Ga4GeSb2Te in I-42m, temperature: 300 | HSE06 | BTE-predicted c-direction phonon thermal conductivity κph at 300 K in HSE06: 12.07 W/m·K
Al2SiO5 in I41/amd, temperature: 300 | HSE06 | BTE-predicted c-direction phonon thermal conductivity κph at 300 K in HSE06: 9.11 W/m·K; vs measured: Al2SiO5 (sillimanite, Pnma): thermal conductivity = 9.09 W/(m K) (polycrystal, 298 K)
Ca2PbSiN4 in I-42m, #121, temperature: 300 | HSE06 | BTE-predicted c-direction phonon thermal conductivity κph at 300 K in HSE06: 10.28 W/m·K
LaNiBi in F-43m, #216, temperature: 300 | HSE06 | BTE-predicted c-direction phonon thermal conductivity κph at 300 K in HSE06: 4.56 W/m·K